Simulation summary

| formula | space group | functional | volume of the conventional unit cell (Z = 1) [Å³] |
|---|---|---|---|
| MgCu4Te2Se3 | P1 | PBEsol | 227.1 |